compound & space group & case & functional & result \\
\hline
zinc-blende gallium(III) phosphide & F-43m, cubic & V_Ga–V_P complex & DFT-r2SCAN & (+/2+) charge transition level above the VBM -0.11 eV; (0/+) charge transition level above the VBM 0.18 eV; (2-/0) charge transition level above the VBM 0.69 eV; (3-/2-) charge transition level above the VBM 1.66 eV \\
Ba2Sr2P2O & I4/mmm, tetragonal & - & r2SCAN+rVV10 & average on-site force constant of Ba 54 N/m; average on-site force constant of Sr 102 N/m; average on-site force constant of P 59 N/m; average on-site force constant of O 107 N/m \\
scandium(III) selenide (Sc2Se3) & P2_1/m, monoclinic & at 300 K & r2SCAN+rVV10 & lattice thermal conductivity 4.1 W/m·K; lattice thermal conductivity κl in the absence of isotopic disorder 4.2 W/m·K; polycrystalline lattice thermal conductivity (100 nm grain size) 2.6 W/m·K; thermal diffusivity of the lattice 2.6 mm²/s; heat capacity at constant volume (Cv) 1.60 MJ/(m³ K); heat-capacity-weighted anharmonic linewidth-to-frequency ratio in percent 1.5 \\
Ir3O5 & Pmmm, orthorhombic & - & DFT-r2SCAN & mass per unit volume 9.98 g/cm3; decomposition energy ΔEd (compound minus competing phases) 405 meV per atom; cohesive energy per atom 4.93 eV/atom; DOS at the Fermi level 0.62 per eV per atom \\
NaGeOsO5 & C2/c, monoclinic & - & DFT-r2SCAN & E_above_hull 0.0 meV per atom; cohesive energy per atom 5.00 eV/atom; mass per unit volume 6.27 g/cm3; DFT+SOC formation energy -1.589 eV/atom \\
magnesium pyroarsenate (Mg2As2O7) & P2_1/c, monoclinic & - & an optimally tuned hybrid with spin-orbit coupling & calculated band gap 7.1 eV \\
Fr2SrTa2O7 & I4/mmm, tetragonal & - & DFT-r2SCAN & Vzz at the Ta nucleus -25.3 ×10²¹ V/m²; asymmetry parameter η of the Ta EFG tensor 0.00; absolute value of the nuclear quadrupole coupling constant of tantalum 1938 MHz; highest Ta NQR frequency 415 MHz \\
hexagonal CdS(10-10)/SrGd2O4(100) & - & - & r2SCAN+rVV10 & ideal work of separation 0.55 J/m2; closest atomic contact across the interface 2.13 Å; interface dipole potential 1.47 eV \\
La2RuIr3 & P6_3/mmc, hexagonal & 99Ru Mössbauer parameters & DFT-r2SCAN & Ru Mössbauer isomer shift with respect to ruthenium metal -0.06 mm/s; Ru Mössbauer quadrupole coupling constant e²qQ -0.30 mm/s; Vzz at the Ru nucleus -3.87 ×10²¹ V/m²; asymmetry parameter η of the Ru EFG tensor 0.00 \\
K2Au2P2Se6 & C2/m, monoclinic & - & r2SCAN+rVV10 & E_above_hull 0.0 meV per atom; cohesive energy per atom 3.28 eV/atom; mass per unit volume 5.24 g/cm3; DFT+SOC formation energy -0.539 eV/atom \\
Na2MnF4 & Pbam, orthorhombic & - & r2SCAN+U & ⟨q_Bader⟩(Na) 0.90 e; ⟨q_Bader⟩(Mn) 1.63 e; ⟨q_Bader⟩(F) -0.86 e \\
Ga3AlO3 & C2/m & - & DFT-r2SCAN & formation energy per atom -1.8 eV/atom \\
PtGa2Al & Cmcm & - & DFT-r2SCAN & ρλ along the worst axis 18.0 ×10⁻¹⁶ Ω m² \\
Ru2HfIn & P4/mmm, tetragonal & - & DFT-r2SCAN & ⟨q_Bader⟩(Ru) -1.05 e; ⟨q_Bader⟩(Hf) 1.63 e; ⟨q_Bader⟩(In) 0.47 e \\
Cs3Pb2NpTe6 & C2/m, monoclinic & - & r2SCAN+rVV10 & formation energy per atom -0.9 eV/atom \\
MgMnIr2 & P4/mmm & - & DFT-r2SCAN & ⟨q_Bader⟩(Mg) 1.61 e; ⟨q_Bader⟩(Mn) 0.97 e; ⟨q_Bader⟩(Ir) -1.29 e \\